CaGaO5Ta in C2/c, #15 | r2SCAN | Ga 4s PDOS per atom integrated over occupied states: 0.4 | VBM-referenced center of mass of the occupied Ga 4s partial DOS: -5.44 eV | Ga 4p PDOS per atom integrated over occupied states: 0.8 | VBM-referenced center of mass of the occupied Ga 4p partial DOS: -3.24 eV | Ta 5d PDOS per atom integrated over occupied states: 2.3 | VBM-referenced center of mass of the occupied Ta 5d partial DOS: -3.51 eV
AgCrGeSe3 in Cmcm | r2SCAN | Ag 4d PDOS per atom integrated over occupied states: 9.8 | VBM-referenced center of mass of the occupied Ag 4d partial DOS: -4.00 eV | Cr 3d PDOS per atom integrated over occupied states: 4.7 | VBM-referenced center of mass of the occupied Cr 3d partial DOS: -2.12 eV | Ge 4s PDOS per atom integrated over occupied states: 1.7 | VBM-referenced center of mass of the occupied Ge 4s partial DOS: -7.28 eV
La2VPt3Ge4 in P-4m2 | r2SCAN | La 5d PDOS per atom integrated over occupied states: 2.1 | band center ε_5d − E_F of occupied La states: -2.72 eV | La 4f PDOS per atom integrated over occupied states: 0.2 | band center ε_4f − E_F of occupied La states: -1.89 eV | V 3d PDOS per atom integrated over occupied states: 3.8 | band center ε_3d − E_F of occupied V states: -1.48 eV
Mg5In4Ga in P4/mmm | r2SCAN | In 5s PDOS per atom integrated over occupied states: 1.4 | band center ε_5s − E_F of occupied In states: -5.46 eV | In 5p PDOS per atom integrated over occupied states: 2.8 | band center ε_5p − E_F of occupied In states: -3.05 eV | Ga 4s PDOS per atom integrated over occupied states: 1.6 | band center ε_4s − E_F of occupied Ga states: -5.92 eV
Al11Fe4 in P-1, #2 | r2SCAN | Fe 3d PDOS per atom integrated over occupied states: 7.2 | band center ε_3d − E_F of occupied Fe states: -1.91 eV | Al 3p PDOS per atom integrated over occupied states: 2.2 | band center ε_3p − E_F of occupied Al states: -4.40 eV
BaGa3Mg5 in Cmcm, #63 | r2SCAN | Ba 5p PDOS per atom integrated over occupied states: 6.0 | band center ε_5p − E_F of occupied Ba states: -13.91 eV | Ga 4s PDOS per atom integrated over occupied states: 1.7 | band center ε_4s − E_F of occupied Ga states: -6.09 eV | Ga 4p PDOS per atom integrated over occupied states: 3.5 | band center ε_4p − E_F of occupied Ga states: -1.81 eV
BiSbOSe2 in P4/nmm | r2SCAN+rVV10 | Bi 6s PDOS per atom integrated over occupied states: 1.8 | VBM-referenced center of mass of the occupied Bi 6s partial DOS: -10.22 eV | Bi 6p PDOS per atom integrated over occupied states: 1.5 | VBM-referenced center of mass of the occupied Bi 6p partial DOS: -4.87 eV | Sb 5s PDOS per atom integrated over occupied states: 1.8 | VBM-referenced center of mass of the occupied Sb 5s partial DOS: -9.23 eV
Ru2Te2Y5 in Cmcm, #63 | r2SCAN+rVV10 | Y 4d PDOS per atom integrated over occupied states: 2.0 | band center ε_4d − E_F of occupied Y states: -2.05 eV | Ru 4d PDOS per atom integrated over occupied states: 7.5 | band center ε_4d − E_F of occupied Ru states: -2.00 eV | Te 5s PDOS per atom integrated over occupied states: 1.7 | band center ε_5s − E_F of occupied Te states: -12.18 eV
ZrPdAl in P-62m | r2SCAN | Zr 4d PDOS per atom integrated over occupied states: 2.9 | band center ε_4d − E_F of occupied Zr states: -2.42 eV | Pd 4d PDOS per atom integrated over occupied states: 9.2 | band center ε_4d − E_F of occupied Pd states: -4.23 eV | Al 3p PDOS per atom integrated over occupied states: 2.4 | band center ε_3p − E_F of occupied Al states: -2.86 eV
Rh2Zn5 in R-3m | r2SCAN | Rh 4d PDOS per atom integrated over occupied states: 8.9 | band center ε_4d − E_F of occupied Rh states: -2.45 eV | Zn 3d PDOS per atom integrated over occupied states: 10 | band center ε_3d − E_F of occupied Zn states: -7.50 eV
HfInMnTi in P4mm, #99 | r2SCAN | Hf 5d PDOS per atom integrated over occupied states: 3.1 | band center ε_5d − E_F of occupied Hf states: -2.12 eV | Ti 3d PDOS per atom integrated over occupied states: 2.9 | band center ε_3d − E_F of occupied Ti states: -1.63 eV | Mn 3d PDOS per atom integrated over occupied states: 5.8 | band center ε_3d − E_F of occupied Mn states: -2.04 eV
C16H11NOS in Cc | r2SCAN+rVV10 | N 2p PDOS per atom integrated over occupied states: 3.6 | VBM-referenced center of mass of the occupied N 2p partial DOS: -3.57 eV | S 3p PDOS per atom integrated over occupied states: 3.9 | VBM-referenced center of mass of the occupied S 3p partial DOS: -2.69 eV
CuHfPt2 in P4/mmm, #123 | r2SCAN | Hf 5d PDOS per atom integrated over occupied states: 2.9 | band center ε_5d − E_F of occupied Hf states: -3.79 eV | Pt 5d PDOS per atom integrated over occupied states: 9.0 | band center ε_5d − E_F of occupied Pt states: -3.90 eV | Cu 3d PDOS per atom integrated over occupied states: 9.7 | band center ε_3d − E_F of occupied Cu states: -2.79 eV
P2Pd2Sr in P4/mmm, #123 | r2SCAN | Pd 4d PDOS per atom integrated over occupied states: 9.3 | band center ε_4d − E_F of occupied Pd states: -3.46 eV | P 3p PDOS per atom integrated over occupied states: 3.8 | band center ε_3p − E_F of occupied P states: -4.43 eV
GaRh3 in Pmmn, #59 | r2SCAN | Rh 4d PDOS per atom integrated over occupied states: 8.2 | band center ε_4d − E_F of occupied Rh states: -2.88 eV | Ga 4s PDOS per atom integrated over occupied states: 1.1 | band center ε_4s − E_F of occupied Ga states: -7.52 eV | Ga 4p PDOS per atom integrated over occupied states: 2.1 | band center ε_4p − E_F of occupied Ga states: -4.13 eV
AtSeTl3 in R-3m, #166 | r2SCAN+rVV10 | Tl 6s PDOS per atom integrated over occupied states: 1.8 | VBM-referenced center of mass of the occupied Tl 6s partial DOS: -4.83 eV | Tl 6p PDOS per atom integrated over occupied states: 1.1 | Se 4p PDOS per atom integrated over occupied states: 4.5 | VBM-referenced center of mass of the occupied Se 4p partial DOS: -2.01 eV | At 6p PDOS per atom integrated over occupied states: 5.1
CrNi2O24P6Ti3 in R3, #146 | r2SCAN+U | P 3p PDOS per atom integrated over occupied states: 1.0 | VBM-referenced center of mass of the occupied P 3p partial DOS: -7.87 eV | O 2p PDOS per atom integrated over occupied states: 5.0 | VBM-referenced center of mass of the occupied O 2p partial DOS: -5.63 eV
CsIn2CrCl6 in Pmn21 | r2SCAN+U+rVV10 | Cs 5p PDOS per atom integrated over occupied states: 6.0 | VBM-referenced center of mass of the occupied Cs 5p partial DOS: -8.10 eV | In 5s PDOS per atom integrated over occupied states: 1.9 | VBM-referenced center of mass of the occupied In 5s partial DOS: -2.52 eV | In 5p PDOS per atom integrated over occupied states: 0.9 | Cr 3d PDOS per atom integrated over occupied states: 4.5
Ba2Ga7Mg in P-4m2, #115 | r2SCAN | Ba 5p PDOS per atom integrated over occupied states: 5.9 | band center ε_5p − E_F of occupied Ba states: -13.61 eV | Ga 4s PDOS per atom integrated over occupied states: 1.2 | band center ε_4s − E_F of occupied Ga states: -6.32 eV | Ga 4p PDOS per atom integrated over occupied states: 2.4 | band center ε_4p − E_F of occupied Ga states: -2.88 eV
KSnO2 in P-1 | r2SCAN | O 2p PDOS per atom integrated over occupied states: 5.1 | VBM-referenced center of mass of the occupied O 2p partial DOS: -2.42 eV
CrO6SbSr2 in I4/m, #87 | r2SCAN+U | O 2p PDOS per atom integrated over occupied states: 5.2 | VBM-referenced center of mass of the occupied O 2p partial DOS: -2.81 eV
MgZn2TeO6 in C2/c | r2SCAN | Zn 3d PDOS per atom integrated over occupied states: 9.9 | VBM-referenced center of mass of the occupied Zn 3d partial DOS: -4.19 eV | Te 5s PDOS per atom integrated over occupied states: 0.7 | VBM-referenced center of mass of the occupied Te 5s partial DOS: -9.50 eV | Te 5p PDOS per atom integrated over occupied states: 1.2 | VBM-referenced center of mass of the occupied Te 5p partial DOS: -5.34 eV
C12H17ClN4O in P-1, #2 | r2SCAN+rVV10 | C 2p PDOS per atom integrated over occupied states: 2.7 | VBM-referenced center of mass of the occupied C 2p partial DOS: -5.04 eV | H 1s PDOS per atom integrated over occupied states: 0.7 | VBM-referenced center of mass of the occupied H 1s partial DOS: -5.16 eV | O 2p PDOS per atom integrated over occupied states: 4.6 | VBM-referenced center of mass of the occupied O 2p partial DOS: -3.28 eV
Cu2GePd in I-4m2, #119 | r2SCAN | Cu 3d PDOS per atom integrated over occupied states: 9.8 | band center ε_3d − E_F of occupied Cu states: -3.07 eV | Pd 4d PDOS per atom integrated over occupied states: 9.4 | band center ε_4d − E_F of occupied Pd states: -3.62 eV | Ge 4s PDOS per atom integrated over occupied states: 1.5 | band center ε_4s − E_F of occupied Ge states: -9.20 eV